r²SCAN+rVV10 with HSE06 band edges gives face-centered cubic Ag (110) on a tetragonal GeO₂ (110) substrate, fit 2 (remark: this method failed a lab check: a barrier's change between two metals on one substrate) an electron barrier of 0.123 eV and a hole barrier of 3.63 eV. r²SCAN+rVV10 with HSE06 band edges predicts that hexagonal Nb₂AlC (0001) on a tetragonal PrOCl (001) substrate (remark: this method failed a lab check: a barrier's change between two metals on one substrate; 4f levels left out) has an electron barrier of 1.64 eV and a hole barrier of 4.25 eV. r²SCAN+rVV10 with HSE06 band edges gives D88 Ti₅Si₃ (10-10) on a SnSe (100) [Pnma] substrate (remark: this method failed a lab check: a barrier's change between two metals on one substrate) an electron barrier of -0.17 eV and a hole barrier of 1.15 eV. r²SCAN+rVV10 with HSE06 band edges gives tetragonal MoO₂ (101) on a tetragonal TeO₂ (100) substrate (remark: this method failed a lab check: a barrier's change between two metals on one substrate) an electron barrier of 1.42 eV and a hole barrier of 2.70 eV. r²SCAN+rVV10 with HSE06 band edges gives bcc Cs (110) on a cubic LaAlO₃ (110) substrate (remark: this method failed a lab check: a barrier's change between two metals on one substrate) an electron barrier of 0.22 eV and a hole barrier of 4.65 eV. r²SCAN with HSE06 band edges predicts that the interface between Al and AlN (10-10) (remark: this method failed its lab check) has an electron barrier of 2.28 eV and a hole barrier of 3.33 eV. Experiment gives Al on AlN a Schottky barrier for electrons of 1.76 eV (film). r²SCAN with HSE06 band edges predicts that ReSi on Si(111), with segregated Zn (remark: this method failed its lab check) has an electron barrier of 0.38 eV and a hole barrier of 0.73 eV. r²SCAN+rVV10 with HSE06 band edges predicts that TiSi₂ (010) [Fddd] on a hexagonal SrCuAs (0001) substrate (remark: this method failed a lab check: a barrier's change between two metals on one substrate) has an electron barrier of 0.802 eV and a hole barrier of -0.277 eV.